Simulation summary

lanthanum manganese carbide (LaMnC) (space group P4/nmm, tetragonal) | r2SCAN+rVV10 | magnetic moment per atom: 0.58 Bohr magnetons per atom
strontium manganese hafnium oxide (Sr₂MnHfO₆) (space group C2/m, monoclinic) | r2SCAN+U | ρ: 6.83 g/cm^3
CuTe₂O₄Br (space group Pca2₁, orthorhombic) | HSE06 | calculated Eg^dir: 3.22 eV | calculated band gap with SOC: 3.08 eV
Y₂GeNbN₅ (space group Cmc2₁, orthorhombic) | r2SCAN | electron effective mass along a: 0.22 m₀ | electron effective mass along c: 0.88 m₀ | electron effective mass along the b axis: 1.3 m₀
molybdenum tungsten oxide (MoW₃O₆) (space group R3, rhombohedral) | HSE06 | K0: 324 GPa
defect chalcopyrite CdGa2Te4 (space group I-4), (110) surface, ending in half a plane of CdGa over Te | r2SCAN+rVV10 | surface energy σ: 0.69 J/m²
La₂OTe₂ (space group Ibam, orthorhombic) | HSE06 | calculated lowest direct band-gap energy E_dir: 1.262 eV
cubic LaMg(110) deposited on rhombohedral Bi₂Te₃(0001) | r2SCAN+rVV10 | shortest interfacial contact distance: 2.66 angstrom
lanthanum yttrium bismuth telluride (LaYBiTe) (space group R3m, rhombohedral) | r2SCAN+rVV10 | elastic stiffness constant C11: 102 GPa | elastic stiffness constant C12: 30.9 GPa | elastic stiffness constant C13: 47.3 GPa | elastic stiffness constant C33: 84.6 GPa | elastic stiffness constant C44: 51.5 GPa | elastic stiffness constant C14: 22.9 GPa
beta-NaFeO2-type ZnGeN₂, Ge interstitial | HSE06 | acceptor level (0/-) above Ev: 3.14 eV | acceptor level (0/-) below Ec: 0.12 eV
Y₄SiS₃ (space group I4/mmm, tetragonal) | r2SCAN | spectral position of the reflectivity minimum: 690 nm | R at the reflectance dip: 24 %
M'-YTaO₄, Y interstitial | r2SCAN with HSE06 band edges | triple donor level (3+/2+) above Ev: 3.61 eV | triple donor level (3+/2+) below Ec: 2.06 eV